{"compound": "Al₂Mn", "space_group": "Pnma", "method": "r2SCAN", "partial DOS of Mn 3d states at E_F per eV and Mn atom": 0.68, "partial DOS of Al 3p states at E_F per eV and Al atom": 0.14}
{"compound": "SnGaCuNiLa", "space_group": "P4/nmm", "method": "r2SCAN", "partial DOS of Sn 5s states at E_F per eV and Sn atom": 0.041, "partial DOS of Sn 5p states at E_F per eV and Sn atom": 0.30}
{"compound": "SnPd₅Ca₂Ge₂", "space_group": "P4/mbm", "method": "r2SCAN", "partial DOS of Ca 3d states at E_F per eV and Ca atom": 0.24, "partial DOS of Pd 4d states at E_F per eV and Pd atom": 0.20, "partial DOS of Sn 5s states at E_F per eV and Sn atom": 0.13, "partial DOS of Sn 5p states at E_F per eV and Sn atom": 0.28, "partial DOS of Ge 4s states at E_F per eV and Ge atom": 0.091, "partial DOS of Ge 4p states at E_F per eV and Ge atom": 0.43}
{"compound": "Ta4GaGe", "space_group": "P4/mcc", "method": "r2SCAN", "partial DOS of Ta 5d states at E_F per eV and Ta atom": 0.61, "partial DOS of Ga 4s states at E_F per eV and Ga atom": 0.009, "partial DOS of Ga 4p states at E_F per eV and Ga atom": 0.041, "partial DOS of Ge 4s states at E_F per eV and Ge atom": 0.004, "partial DOS of Ge 4p states at E_F per eV and Ge atom": 0.039}
{"compound": "Fe₃CrB₂", "space_group": "Fmm2", "method": "r2SCAN", "partial DOS of Cr 3d states at E_F per eV and Cr atom": 1.06, "partial DOS of Fe 3d states at E_F per eV and Fe atom": 0.67, "partial DOS of B 2p states at E_F per eV and B atom": 0.076}
{"compound": "AlZn₂Pd₄Sr", "space_group": "R-3m", "method": "r2SCAN", "partial DOS of Sr 4d states at E_F per eV and Sr atom": 0.70, "partial DOS of Pd 4d states at E_F per eV and Pd atom": 0.22, "partial DOS of Zn 3d states at E_F per eV and Zn atom": 0.012, "partial DOS of Al 3p states at E_F per eV and Al atom": 0.52}
{"compound": "Ir₂RhCoLa₆", "space_group": "R3", "method": "r2SCAN", "partial DOS of La 5d states at E_F per eV and La atom": 0.45, "partial DOS of La 4f states at E_F per eV and La atom": 0.049, "partial DOS of Co 3d states at E_F per eV and Co atom": 0.35, "partial DOS of Rh 4d states at E_F per eV and Rh atom": 0.14, "partial DOS of Ir 5d states at E_F per eV and Ir atom": 0.11}
{"compound": "Ag3IrBr8", "space_group": "R-3m", "method": "r2SCAN+rVV10", "partial DOS of Ag 4d states at E_F per eV and Ag atom": 0.77, "partial DOS of Ir 5d states at E_F per eV and Ir atom": 1.35, "partial DOS of Br 4p states at E_F per eV and Br atom": 0.80}
{"compound": "ZnNi₈Si₂", "space_group": "Immm", "method": "r2SCAN", "partial DOS of Ni 3d states at E_F per eV and Ni atom": 0.62, "partial DOS of Zn 3d states at E_F per eV and Zn atom": 0.014, "partial DOS of Si 3p states at E_F per eV and Si atom": 0.21}
{"compound": "Sc₈As₃PSe₄", "space_group": "R-3m", "method": "r2SCAN", "partial DOS of Sc 3d states at E_F per eV and Sc atom": 0.73, "partial DOS of As 4s states at E_F per eV and As atom": 0.003, "partial DOS of As 4p states at E_F per eV and As atom": 0.063, "partial DOS of P 3p states at E_F per eV and P atom": 0.048, "partial DOS of Se 4p states at E_F per eV and Se atom": 0.071}
{"compound": "Rh₄NiV₅", "space_group": "Pmmm", "method": "r2SCAN", "partial DOS of V 3d states at E_F per eV and V atom": 1.10, "partial DOS of Ni 3d states at E_F per eV and Ni atom": 0.70, "partial DOS of Rh 4d states at E_F per eV and Rh atom": 0.35}
{"compound": "Pt₂MgY₂", "space_group": "P4/mbm", "method": "r2SCAN", "partial DOS of Y 4d states at E_F per eV and Y atom": 0.93, "partial DOS of Pt 5d states at E_F per eV and Pt atom": 0.15}
{"compound": "Rh₅ScCa₂Si₂", "space_group": "P4/mbm", "method": "r2SCAN", "partial DOS of Ca 3d states at E_F per eV and Ca atom": 0.18, "partial DOS of Sc 3d states at E_F per eV and Sc atom": 0.32, "partial DOS of Rh 4d states at E_F per eV and Rh atom": 0.29, "partial DOS of Si 3p states at E_F per eV and Si atom": 0.30}
{"compound": "LaYPd5Ge2", "space_group": "P4/mmm", "method": "r2SCAN", "partial DOS of La 5d states at E_F per eV and La atom": 0.23, "partial DOS of La 4f states at E_F per eV and La atom": 0.034, "partial DOS of Y 4d states at E_F per eV and Y atom": 0.70, "partial DOS of Pd 4d states at E_F per eV and Pd atom": 0.19, "partial DOS of Ge 4s states at E_F per eV and Ge atom": 0.022, "partial DOS of Ge 4p states at E_F per eV and Ge atom": 0.41}
{"compound": "La2Cu2SnGe", "space_group": "P-6m2", "method": "r2SCAN", "partial DOS of La 5d states at E_F per eV and La atom": 0.47, "partial DOS of La 4f states at E_F per eV and La atom": 0.027, "partial DOS of Cu 3d states at E_F per eV and Cu atom": 0.053, "partial DOS of Sn 5s states at E_F per eV and Sn atom": 0.004, "partial DOS of Sn 5p states at E_F per eV and Sn atom": 0.13, "partial DOS of Ge 4s states at E_F per eV and Ge atom": 0.003}
{"compound": "Pt₄Ni₃Ta", "space_group": "I4/mmm", "method": "r2SCAN", "partial DOS of Ta 5d states at E_F per eV and Ta atom": 0.31, "partial DOS of Ni 3d states at E_F per eV and Ni atom": 1.02, "partial DOS of Pt 5d states at E_F per eV and Pt atom": 0.38}